DFT results

* Al2Se2S in C2/m, No. 12: r2SCAN+rVV10 (remark: without LO-TO splitting) top zone-centre optical mode 456 1/cm
* Pb2SbAt in R-3m: HSE06 calculated Eg^SOC 0.00 eV
* Co2NiSi3 in C2/m: PBEsol volume per atom 11 Å³ per atom
* InAl3P4 in Pmm2, No. 25: GFN1-xTB (tight binding) lowest optical phonon frequency at Γ (imaginary shown as negative) 67.54 1/cm